Computed values

BeHgS2 [No. 122] by full matrix elements in PBEsol, on HSE06's bands -> hole mobility μh (full matrix elements) 24 cm2/V·s